crystal & space group & theory & result \\
\hline
Ag2ZnSiS2TeSe & Cm, No. 8 & DFT-HSE06 & unit-cell volume (16 atoms) 384.4 Å³; volume per atom 24.02 Å³ \\
YTe3 (yttrium tritelluride) & Cmcm, No. 63 & vdW-DF-cx & volume of the unit cell 468.5 Å³; number of formula units Z 4; volume per atom 29.28 Å³ \\
In4NSbAs2 & Pm, No. 6 & DFT-r2SCAN & volume of the conventional unit cell 208.6 Å³; number of formula units Z 1 \\
SrPt2GaGe & P4/nmm, No. 129 & DFT-PBEsol & conventional cell volume 193.4 Å³; number of atoms in the cell 10; volume per atom 19.34 Å³ \\
In2BSb3 & Imm2, No. 44 & DFT-PBEsol & conventional cell volume (Z = 2) 337.2 Å³; volume per atom 28.10 Å³ \\
AgSn3Te4 & R-3m & r2SCAN+rVV10 & unit cell volume (hexagonal axes, Z = 3) 704.2 Å³ \\
TaVN2 & P-6m2 & DFT-r2SCAN & conventional cell volume 38.88 Å³; number of atoms in the cell 4 \\
Zr4Ag3Pd5Sn4 & P-43m, No. 215 & DFT-PBEsol & unit cell volume 288.9 Å³; number of atoms in the cell 16; volume per atom 18.06 Å³ \\